{"formula": "CaF6Zr", "sg": "P21/m, monoclinic", "xc": "DFT-r2SCAN", "volume of the unit cell [Å³]": 192.0, "number of atoms in the cell": 16}
{"formula": "AlSb", "sg": "Pa-3, cubic", "xc": "r2SCAN+rVV10", "volume of the unit cell (Z = 8) [Å³]": 427.4}
{"formula": "Ca2CeO4", "sg": "Pbam, orthorhombic", "xc": "DFT-r2SCAN", "volume of the unit cell (14 atoms) [Å³]": 202.6, "volume per atom [Å³]": 14.47}
{"formula": "O8P2PuRb3", "sg": "C2/m, monoclinic", "xc": "DFT-r2SCAN", "volume of the unit cell (Z = 2) [Å³]": 472.1}
{"formula": "rock salt NSc", "xc": "DFT-PBE", "volume of the unit cell (Z = 4) [Å³]": 91.98, "volume per atom [Å³]": 11.50}
{"formula": "AlInPSb", "sg": "Pmm2, orthorhombic", "xc": "DFT-r2SCAN", "volume of the unit cell [Å³]": 109.0, "number of formula units Z": 1}
{"formula": "AsCoO3", "sg": "R3c, rhombohedral", "xc": "DFT-PBEsol", "volume of the unit cell (hexagonal axes, Z = 6) [Å³]": 310.4}
{"formula": "AlSbTeZn", "sg": "Pmn21, orthorhombic", "xc": "DFT-r2SCAN", "volume of the unit cell (Z = 2) [Å³]": 232.2}
{"formula": "GaRuY2", "sg": "P4/mmm, tetragonal", "xc": "DFT-r2SCAN", "volume of the unit cell (4 atoms) [Å³]": 85.12}
{"formula": "Al3AsInP3", "sg": "Amm2, orthorhombic", "xc": "rev-vdW-DF2", "volume of the unit cell [Å³]": 363.7, "number of formula units Z": 2}
{"formula": "Al7NP6", "sg": "I-4m2", "xc": "DFT-r2SCAN", "volume of the unit cell (Z = 2) [Å³]": 523.6, "volume per atom [Å³]": 18.70}
{"formula": "TiVGe4", "sg": "F222", "xc": "DFT-PBEsol", "volume of the unit cell [Å³]": 356.4, "number of formula units Z": 4}